formula, symmetry, system, functional, result
Pt₂S₂Se₄Ti, "P3̄m1, #164", ε_biax = -2% in the (0001) plane, r2SCAN+D3(BJ), strain energy per atom 8.295 meV atom⁻¹; average of the two in-plane principal stresses (tension taken as positive) -3.197 GPa
Li₂O (lithium oxide), "P4₂/mnm, #136", under uniaxial strain of +1.5% in the [100] direction, PBEsol+D3(BJ), strain energy per atom -0.095 meV atom⁻¹; applied uniaxial stress (σ > 0 for tension) -0.758 GPa
BaBi2O4, C2/m, -1.2% biaxial strain in the (100) plane, r2SCAN+D3(BJ)-ATM, strain energy per atom 1.275 meV atom⁻¹; average of the two in-plane principal stresses (tension taken as positive) -0.889 GPa
In₂SSn, "I4̄2d, #122", ε_biax = +1.5% in the (001) plane, SOGGA, strain energy per atom 1.843 meV atom⁻¹; average of the two in-plane principal stresses (tension taken as positive) 0.662 GPa
Zr2TiS4Se2, P3m1, +1% uniaxial strain along [11-20], r2SCAN+D3(BJ), strain energy per atom 0.800 meV atom⁻¹; applied uniaxial stress (σ > 0 for tension) 1.238 GPa
In₂NbO₈Ta, "P2, #3", "(010) plane strained biaxially by +1.5%, remaining dimensions unchanged", GGA-PBEsol, strain energy per atom 6.853 meV atom⁻¹; average of the two in-plane principal stresses (tension taken as positive) 5.891 GPa
Nb₂Ni₇, "C2/m, #12", [100]–[010] shear strain: +3%, MACE-MPA-0 (machine-learned potential), strain energy per atom 3.438 meV atom⁻¹; shear stress 2.969 GPa
LaO₈ScTa₂, "C2, #5", "(100) plane strained biaxially by -3%, remaining dimensions unchanged", GGA-PBEsol, strain energy per atom 28.11 meV atom⁻¹; average of the two in-plane principal stresses (tension taken as positive) -13.12 GPa